Calculated properties

- Sr2PmPaS6 (P21/c): HSE06 (remark: 4f levels left out) calculated band gap 3.19 eV
- cubic O2Zr: HSE06 calculated band gap 4.98 eV; vs expt.: band gap = 5.8 eV (cubic fluorite, indirect)
- monoclinic PaS6Sc2Tl2 (C2/m, no. 12): HSE06 calculated band gap 1.68 eV
- rhombohedral As2HgP2Zn (R3m, no. 160), m/n superlattice, m = 1, n = 1: HSE06 calculated band gap 0.00 eV
- tetragonal Co2Fe3Rh (P4/mmm, no. 123): HSE06 calculated band gap 0.00 eV
- orthorhombic AlFe2O7Sr2Y (Ima2, no. 46): HSE06 calculated band gap 2.33 eV
- trigonal Be5CdS4Te2 (P3m1, no. 156): HSE06 calculated band gap 2.08 eV
- orthorhombic Cd3Na2O6Sn (Fddd, no. 70): HSE06 calculated band gap 2.25 eV
- rhombohedral Al2C3N6 (R-3c, no. 167): HSE06+D3 calculated band gap 4.23 eV
- tetragonal rutile O2V, +4.5% [001]/[100] shear strain: PBEsol+DMFT calculated band gap 0.00 eV; vs expt.: unstrained O2V (monoclinic): band gap = 0.7 eV (semiconducting phase below 67 C)
- monoclinic CoFeGe2O6 (C2/c, no. 15): HSE06 calculated band gap 1.61 eV
- tetragonal AuNNiSr2 (P4/mmm, no. 123): HSE06 calculated band gap 0.00 eV
- orthorhombic AlN2Sc (Pna21, no. 33): r²SCAN calculated band gap 3.42 eV
- monoclinic Mn2Se6V (C2/m, no. 12): HSE06 calculated band gap 0.00 eV
- rhombohedral F6SiZn (R-3, no. 148): r²SCAN calculated band gap 6.86 eV
- cubic AuBaBiSr (F-43m, no. 216): HSE06 calculated band gap 0.73 eV
- U2PtSi3 (Pmm2): HSE06 calculated band gap 0.00 eV
- Tl3Y2ScTe6 (C2/m): HSE06 calculated band gap 0.84 eV
- orthorhombic Ba2BiCoO5 (Cmc21, no. 36): HSE06 calculated band gap 2.61 eV
- orthorhombic Ni5Rh2Zn (Fmmm, no. 69): HSE06 calculated band gap 0.00 eV
- rhombohedral As2NbSc (R3m, no. 160): HSE06 calculated band gap 0.00 eV
- monoclinic O4S3Y4 (Cm, no. 8): HSE06 calculated band gap 3.43 eV
- orthorhombic CoPd2Se2 (Ibam, no. 72): HSE06 calculated band gap 0.00 eV
- triclinic Cl3I (P-1, no. 2): vdW-DF-cx calculated band gap 1.66 eV
- triclinic Li12Mo5O24Pt (P1, no. 1): HSE06 calculated band gap 2.79 eV
- triclinic AlLuSeTe3Zn (P1, no. 1): GAM calculated band gap 1.06 eV
- Rb2HgTe (Fm-3m): HSE06 calculated band gap 2.63 eV
- hexagonal Al6FeGa2 (P-62m, no. 189): r²SCAN calculated band gap 0.00 eV
- monoclinic Ba5Ir2 (C2/c, no. 15): r²SCAN calculated band gap 0.00 eV
- monoclinic Au8Fe3 (C2/m, no. 12), without spin polarization: HSE06 calculated band gap 0.00 eV
- CO2 (P42/mnm): PBE0 calculated band gap 2.60 eV
- orthorhombic CaO4Sc2 (Cmcm, no. 63): GW (G0W0@r²SCAN) calculated band gap 4.96 eV